Computed values

At the DFT-HSE06 level, F-43m InP(110) on F-43m BeTe(110) shows a valence band offset (film relative to the substrate) of -0.21 eV. At the r2SCAN+rVV10 with HSE06 band edges level, CdSiAs2(110) (I-42d) deposited on ErAuSn(110) (F-43m) (remark: 4f levels left out) shows a valence band offset (film relative to the substrate) of -0.87 eV and a conduction band offset (film relative to the substrate) of 0.56 eV. According to r2SCAN+rVV10 with HSE06 band edges, WSe2(0001) (P63/mmc) deposited on Ba5Nb4O15(0001) (P-3m1) has a valence band offset (film relative to the substrate) of 1.19 eV and a conduction band offset (film relative to the substrate) of -1.50 eV. According to r2SCAN+rVV10 with HSE06 band edges, Pca21 ZrO2(210) on Immm CsS(011) has a valence band offset (film relative to the substrate) of -2.38 eV and a conduction band offset (film relative to the substrate) of 0.418 eV.